Calculated properties

| crystal | space group | case | functional | calculated minimum direct band gap [eV] |
|---|---|---|---|---|
| BeMgCd2Te4 | P-42m | -1.6% biaxial strain in the (001) plane | DFT-HSE06 | 2.345 |